1. crystalline Re3Ru on amorphous Al2O3 with 4.5 O/nm² between them: r2SCAN with HSE06 band edges (remark: a learned potential made the glass; doubtful) hole barrier 3.485 eV
2. Cs2HgTiS4 (Fddd): r2SCAN+rVV10 electron mass (along a) 6.1 m_e, electron mass (along b) 13 m_e, electron mass (along c) 17 m_e
3. AlCoAg14 (Cmmm): HSE density of states within about 0.4 eV of the Fermi level 0.228 states/eV per atom, spin polarisation near the Fermi level -2.14 %, largest spin moment on one atom 2.051 μB
4. Sr4N2BrI (R-3m), neutral interstitial Sr, 32-atom simulation cell: r²SCAN net spin moment of the cell 2 μB, largest spin moment on one atom 0.200 μB